Calculated properties

r²SCAN gives TaNiCuAl (space group F-43m, No. 216) a volume of the unit cell (16 atoms) of 214.9 Å³.
rev-vdW-DF2 predicts that HfPdSe4 (space group P2/m, No. 10) has a volume of the unit cell of 136.0 Å³ and a number of atoms in the cell of 6.